Calculated properties

1. AlGaZnTe4 in I-4, no. 82: r2SCAN + SOC Seebeck coefficient at zero doping and T = 900 K -48 μV/K
2. PdCuRbSe5 in P2_1/m, no. 11: r2SCAN + SOC (remark: The undoped crystal's own electrons and holes change the coefficient by 10 μV/K or more up to 10¹⁸ per cm³ at 900 K, and the second set's often at heavier doping and lower temperature too. Those values hang on the gap, and on giving electrons and holes the same relaxation time. r2SCAN usually makes a gap too narrow. HSE06 gives these bands a gap of 1.75 eV) Seebeck coefficient S of the undoped material in its most conductive direction at 600 K -397 μV/K, Seebeck coefficient S of the undoped material in its most conductive direction at 900 K -340 μV/K, intrinsic S at T = 600 K along the principal axis with the second-largest σ 117 μV/K, intrinsic S at T = 900 K along the principal axis with the second-largest σ 95 μV/K, S (undoped, third-best conducting axis, 600 K) 542 μV/K, S (undoped, third-best conducting axis, 900 K) 196 μV/K
3. Ge2TeS in P2_1/m, no. 11: HSE06 + SOC Seebeck coefficient S of the undoped material in its most conductive direction at 600 K 170 μV/K, Seebeck coefficient S of the undoped material in its most conductive direction at 900 K 182 μV/K, intrinsic S at T = 600 K along the principal axis with the second-largest σ 442 μV/K, intrinsic S at T = 900 K along the principal axis with the second-largest σ 197 μV/K
4. V2Ba3S8 in R-3m, no. 166: r2SCAN + SOC Seebeck coefficient at zero doping and T = 900 K 566 μV/K
5. Bi2BaSe4 in Cmcm, no. 63: HSE06 + SOC Sc (undoped, 600 K) -49 μV/K, Sc (undoped, 900 K) -16 μV/K
6. RhNbGe in F-43m, no. 216: HSE06 + SOC Seebeck coefficient at zero doping and T = 900 K -299 μV/K
7. CaIr2P2 in P3221: r2SCAN + SOC (remark: The undoped crystal's own electrons and holes change the coefficient by 10 μV/K or more up to 10¹⁸ per cm³ at 300 K, up to 10²⁰ at 600 K and up to 10²⁰ at 900 K, and the second set's often at heavier doping and lower temperature too. Those values, of which some even have their sign reversed, hang on the gap, and on giving electrons and holes the same relaxation time. r2SCAN usually makes a gap too narrow. HSE06 gives these bands a gap of 0.57 eV) Seebeck coefficient at zero doping and T = 300 K -26 μV/K, Seebeck coefficient at zero doping and T = 600 K -54 μV/K, Seebeck coefficient at zero doping and T = 900 K -62 μV/K
8. SnCaBa in Pnma, no. 62: r2SCAN + SOC (remark: The undoped crystal's own electrons and holes change the coefficient by 10 μV/K or more up to 10¹⁹ per cm³ at 600 K and up to 10²⁰ at 900 K, and the second set's often at heavier doping and lower temperature too. Those values, of which some even have their sign reversed, hang on the gap, and on giving electrons and holes the same relaxation time. r2SCAN usually makes a gap too narrow. HSE06 gives these bands a gap of 0.57 eV) Seebeck coefficient at zero doping and T = 300 K -377 μV/K, Seebeck coefficient at zero doping and T = 600 K -231 μV/K, Seebeck coefficient at zero doping and T = 900 K -179 μV/K
9. ω-WB2: r2SCAN + SOC (remark: The undoped crystal's own electrons and holes change the coefficient by 10 μV/K or more up to 10²¹ per cm³ at 300 K, up to 10²¹ at 600 K and up to 10²¹ at 900 K, and the second set's often at heavier doping and lower temperature too. Those values, of which some even have their sign reversed, hang on the overlap, and on giving electrons and holes the same relaxation time. r2SCAN can close a real gap) Seebeck coefficient Sa of the undoped material at 300 K -3 μV/K, Seebeck coefficient Sa of the undoped material at 600 K -4 μV/K, Seebeck coefficient Sa of the undoped material at 900 K -5 μV/K, Sc (undoped, 900 K) -9 μV/K
10. GaBiSe3 in Ama2, no. 40: r2SCAN + SOC (remark: The undoped crystal's own electrons and holes change the coefficient by 10 μV/K or more up to 10¹⁸ per cm³ at 900 K, and the second set's often at heavier doping and lower temperature too. Those values hang on the gap, and on giving electrons and holes the same relaxation time. r2SCAN usually makes a gap too narrow. HSE06 gives these bands a gap of 1.48 eV) Seebeck coefficient Sa of the undoped material at 900 K -27 μV/K, Sb (undoped, 600 K) -828 μV/K, Sb (undoped, 900 K) -540 μV/K, Sc (undoped, 600 K) -346 μV/K, Sc (undoped, 900 K) -218 μV/K
11. Zn2Sr2O2TeSe in P3m1, no. 156: r2SCAN + SOC Seebeck coefficient Sa of the undoped material at 600 K -177 μV/K, Seebeck coefficient Sa of the undoped material at 900 K -170 μV/K, Sc (undoped, 600 K) -1142 μV/K, Sc (undoped, 900 K) -794 μV/K
12. CdCaGe in P-62m, no. 189: HSE06 + SOC Seebeck coefficient Sa of the undoped material at 300 K -1 μV/K, Seebeck coefficient Sa of the undoped material at 600 K -58 μV/K, Seebeck coefficient Sa of the undoped material at 900 K -86 μV/K, Sc (undoped, 300 K) -14 μV/K, Sc (undoped, 600 K) -41 μV/K, Sc (undoped, 900 K) -57 μV/K
13. ZrInCuSe3 in Cmcm, no. 63: r2SCAN + SOC (remark: The undoped crystal's own electrons and holes change the coefficient by 10 μV/K or more up to 10¹⁹ per cm³ at 600 K and up to 10²⁰ at 900 K, and the second set's often at heavier doping and lower temperature too. Those values hang on the gap, and on giving electrons and holes the same relaxation time. r2SCAN usually makes a gap too narrow. HSE06 gives these bands a gap of 0.78 eV) Seebeck coefficient at zero doping and T = 300 K 49 μV/K, Seebeck coefficient at zero doping and T = 600 K -10 μV/K, Seebeck coefficient at zero doping and T = 900 K -15 μV/K
14. NbInO3 in R-3, no. 148: HSE06 + SOC Seebeck coefficient at zero doping and T = 900 K 451 μV/K
15. PtCaSi3 in I4mm, no. 107: r2SCAN + SOC (remark: The undoped crystal's own electrons and holes change the coefficient by 10 μV/K or more up to 10²¹ per cm³ at 300 K, up to 10²¹ at 600 K and up to 10²¹ at 900 K, and the second set's often at heavier doping and lower temperature too. Those values, of which some even have their sign reversed, hang on the overlap, and on giving electrons and holes the same relaxation time) Seebeck coefficient Sa of the undoped material at 300 K -3 μV/K, Seebeck coefficient Sa of the undoped material at 600 K -5 μV/K, Seebeck coefficient Sa of the undoped material at 900 K -8 μV/K, Sc (undoped, 300 K) 3 μV/K, Sc (undoped, 600 K) 5 μV/K, Sc (undoped, 900 K) 8 μV/K
16. AlMg14CuO16 in P4/mmm, no. 123: r2SCAN + SOC (remark: The undoped crystal's own electrons and holes change the coefficient by 10 μV/K or more up to 10¹⁹ per cm³ at 900 K, and the second set's often at heavier doping and lower temperature too. Those values, of which some even have their sign reversed, hang on the gap, and on giving electrons and holes the same relaxation time. r2SCAN usually makes a gap too narrow. HSE06 gives these bands a gap of 2.36 eV) Seebeck coefficient Sa of the undoped material at 600 K -846 μV/K, Seebeck coefficient Sa of the undoped material at 900 K -593 μV/K, Sc (undoped, 600 K) -419 μV/K, Sc (undoped, 900 K) -282 μV/K
17. ScAgCa2Te4 in P2/m, no. 10: r2SCAN + SOC (remark: The undoped crystal's own electrons and holes change the coefficient by 10 μV/K or more up to 10¹⁹ per cm³ at 600 K and up to 10²⁰ at 900 K, and the second set's often at heavier doping and lower temperature too. Those values, of which some even have their sign reversed, hang on the gap, and on giving electrons and holes the same relaxation time. r2SCAN usually makes a gap too narrow. HSE06 gives these bands a gap of 0.77 eV) Seebeck coefficient at zero doping and T = 300 K -8 μV/K, Seebeck coefficient at zero doping and T = 600 K -22 μV/K, Seebeck coefficient at zero doping and T = 900 K -37 μV/K
18. Pt4Ti3Sb4 in I-42m, no. 121: r2SCAN + SOC (remark: The undoped crystal's own electrons and holes change the coefficient by 10 μV/K or more up to 10¹⁹ per cm³ at 900 K, and the second set's often at heavier doping and lower temperature too. Those values hang on the gap, and on giving electrons and holes the same relaxation time. HSE06 gives these bands a gap of 1.37 eV) Seebeck coefficient Sa of the undoped material at 600 K 130 μV/K, Seebeck coefficient Sa of the undoped material at 900 K 102 μV/K, Sc (undoped, 600 K) -143 μV/K, Sc (undoped, 900 K) 7 μV/K
19. ScBiAg2S4 in P2/m, no. 10: r2SCAN + SOC (remark: The undoped crystal's own electrons and holes change the coefficient by 10 μV/K or more up to 10¹⁸ per cm³ at 900 K, and the second set's often at heavier doping and lower temperature too. Those values hang on the gap, and on giving electrons and holes the same relaxation time. r2SCAN usually makes a gap too narrow. HSE06 gives these bands a gap of 1.15 eV) Seebeck coefficient S of the undoped material in its most conductive direction at 600 K 436 μV/K, Seebeck coefficient S of the undoped material in its most conductive direction at 900 K 299 μV/K, intrinsic S at T = 600 K along the principal axis with the second-largest σ -260 μV/K, intrinsic S at T = 900 K along the principal axis with the second-largest σ -5 μV/K, S (undoped, third-best conducting axis, 600 K) 215 μV/K, S (undoped, third-best conducting axis, 900 K) 226 μV/K
20. Bi3Sr2 in Pnna, no. 52: HSE06 + SOC Sc (undoped, 300 K) -5 μV/K, Sc (undoped, 600 K) -9 μV/K, Sc (undoped, 900 K) -12 μV/K
21. Sr2Pb in Pnma: HSE06 + SOC Seebeck coefficient at zero doping and T = 300 K -146 μV/K, Seebeck coefficient at zero doping and T = 600 K -111 μV/K, Seebeck coefficient at zero doping and T = 900 K -129 μV/K
22. ZrCu2TeSeS in C2/m, no. 12: HSE06 + SOC Seebeck coefficient S of the undoped material in its most conductive direction at 600 K 328 μV/K, Seebeck coefficient S of the undoped material in its most conductive direction at 900 K 231 μV/K, intrinsic S at T = 600 K along the principal axis with the second-largest σ 518 μV/K, intrinsic S at T = 900 K along the principal axis with the second-largest σ 397 μV/K, S (undoped, third-best conducting axis, 600 K) -514 μV/K, S (undoped, third-best conducting axis, 900 K) -388 μV/K
23. Zn2CaSb2 in P-3m1, no. 164: HSE06 + SOC Seebeck coefficient Sa of the undoped material at 300 K -230 μV/K, Seebeck coefficient Sa of the undoped material at 600 K -189 μV/K, Seebeck coefficient Sa of the undoped material at 900 K -167 μV/K, Sc (undoped, 300 K) 405 μV/K, Sc (undoped, 600 K) 257 μV/K, Sc (undoped, 900 K) 194 μV/K
24. Pd4TiZr2Sb4 in I-42m, no. 121: HSE06 + SOC Seebeck coefficient at zero doping and T = 600 K 34 μV/K, Seebeck coefficient at zero doping and T = 900 K -5 μV/K
25. Ba2GeSe4 in P21/m: r2SCAN + SOC Seebeck coefficient at zero doping and T = 900 K 133 μV/K
26. RhAgS2 in R-3m, no. 166: HSE06 + SOC Seebeck coefficient Sa of the undoped material at 900 K -694 μV/K, Sc (undoped, 900 K) -631 μV/K
27. Al2GeO in I-42d, no. 122: HSE06 + SOC Seebeck coefficient Sa of the undoped material at 300 K 16 μV/K, Seebeck coefficient Sa of the undoped material at 600 K 19 μV/K, Seebeck coefficient Sa of the undoped material at 900 K 18 μV/K, Sc (undoped, 300 K) -5 μV/K, Sc (undoped, 600 K) -12 μV/K, Sc (undoped, 900 K) -9 μV/K
28. 2H-WS2 in P63/mmc: r2SCAN + SOC (remark: The undoped crystal's own electrons and holes change the coefficient by 10 μV/K or more up to 10¹⁸ per cm³ at 900 K, and the second set's often at heavier doping and lower temperature too. Those values hang on the gap, and on giving electrons and holes the same relaxation time. r2SCAN usually makes a gap too narrow. HSE06 gives these bands a gap of 1.51 eV) Seebeck coefficient Sa of the undoped material at 600 K -107 μV/K, Seebeck coefficient Sa of the undoped material at 900 K -97 μV/K
29. SrYCuTe2S in Cmcm: HSE06 + SOC Seebeck coefficient Sa of the undoped material at 600 K 28 μV/K, Sb (undoped, 600 K) 34 μV/K, Sb (undoped, 900 K) 43 μV/K, Sc (undoped, 600 K) -529 μV/K, Sc (undoped, 900 K) -476 μV/K
30. Ba6Te2Se3S in C2/m, no. 12: r2SCAN + SOC Seebeck coefficient at zero doping and T = 900 K -508 μV/K
31. Cu3Ta7O19 in P63/m: r2SCAN + SOC (remark: The undoped crystal's own electrons and holes change the coefficient by 10 μV/K or more up to 10¹⁸ per cm³ at 900 K, and the second set's often at heavier doping and lower temperature too. Those values hang on the gap, and on giving electrons and holes the same relaxation time. r2SCAN usually makes a gap too narrow. In the DFT code and without spin-orbit coupling, HSE06 gives these bands a gap of 2.45 eV) Seebeck coefficient Sa of the undoped material at 900 K -378 μV/K
32. NiNb2Se2S4 in C2/m, no. 12: HSE06 + SOC Seebeck coefficient S of the undoped material in its most conductive direction at 300 K -6 μV/K, Seebeck coefficient S of the undoped material in its most conductive direction at 600 K -6 μV/K, Seebeck coefficient S of the undoped material in its most conductive direction at 900 K -6 μV/K, intrinsic S at T = 600 K along the principal axis with the second-largest σ 1 μV/K